Computed values

Compound	Symmetry	System	Method	Remark	Result
ZrAgGa2	No. 123	-	WC	-	D(E) averaged from about 0.2 eV below to about 0.2 eV above E_F 0.361 states/eV per atom; Fermi-surface average of v_F 6.201 10⁵ m/s
NaCaAlF6	P321	-	DFT (r2SCAN)	-	mean Bader basin volume V_Bader of Na 7.8 Å^3; mean Bader basin volume V_Bader of Ca 12.2 Å^3; mean Bader basin volume V_Bader of Al 3.0 Å^3; mean Bader basin volume V_Bader of F 15.4 Å^3
K2CaBr4	Pbam	(111) surface	DFT (r2SCAN)	-	surface ionization potential (IP) 6.4 eV
Ni3Sb2Te2	Cm	-	r²SCAN+rVV10	-	theoretical band gap E_g 0.0 eV
Ni9GeSb2	No. 123	ε_[001] = -3%, uniaxial	DFT (r2SCAN)	-	average volume per atom 12 Å3/atom
Cu4Se3Br	No. 31	-	hybrid DFT (HSE06)	-	theoretical band gap E_g 0.0 eV
RbCuAuBr6	No. 1	-	r²SCAN+rVV10	-	theoretical band gap E_g 0.8 eV
hexagonal C(0001)/tetragonal CuGaTe2(110) stack	-	-	r²SCAN+rVV10	-	closest atomic contact across the interface 3.60 angstrom; interface dipole -0.20 eV
CsK2ScF6	P21/c	-	hybrid DFT (HSE06)	-	theoretical lowest direct bandgap 8.51 eV; theoretical band gap including spin-orbit coupling 8.39 eV
neodymium arsenate	No. 88	-	DFT (r2SCAN)	-	electric field gradient V_zz at As 3.54 ×10²¹ V/m²; As-site field-gradient asymmetry parameter 0.00; unsigned quadrupole coupling constant (QCC) of As 26.6 MHz; maximum arsenic nuclear quadrupole resonance (NQR) frequency 13.3 MHz; electric field gradient V_zz at O 13.4 ×10²¹ V/m²; O-site field-gradient asymmetry parameter 0.22
Lu4SnTe4	C2/m	-	PET-OMAD-S (machine-learned potential)	-	min. optical phonon freq. at Γ (imag. as negative) 29.41 cm-1
crystalline Zr3WN4–amorphous ZrO2 interface, with 7 interfacial O atoms per nm²	-	-	r²SCAN with HSE06 band edges	a learned potential made the glass; doubtful	p-type SBH 3.628 eV
Sr2LaNpP4	No. 10	-	r²SCAN+rVV10	-	total magnetic moment per atom 0.0 Bohr magnetons per atom
PdPt2F9	C2	-	DFT (r2SCAN)	-	C11 54.0 GPa; C12 5.4 GPa; C13 38.5 GPa; C22 24.2 GPa; C23 14.1 GPa; C33 77.4 GPa
AuVS2	No. 166	-	hybrid DFT (HSE06)	-	theoretical lowest direct bandgap 0.90 eV
Ca3Rh8B6	No. 69	-	r²SCAN + SOC	The undoped crystal's own electrons and holes change the coefficient by 10 μV/K or more up to 10²¹ per cm³ at 300 K, up to 10²¹ at 600 K and up to 10²¹ at 900 K, and the second set's often at heavier doping and lower temperature too. Those values, of which some even have their sign reversed, hang on the overlap, and on giving electrons and holes the same relaxation time. r2SCAN can close a real gap	electrical conductivity per relaxation time σ/τ of the undoped material at 300 K 210 ×10¹⁸ per Ω m s; electrical conductivity per relaxation time σ/τ of the undoped material at 600 K 210 ×10¹⁸ per Ω m s; electrical conductivity per relaxation time σ/τ of the undoped material at 900 K 210 ×10¹⁸ per Ω m s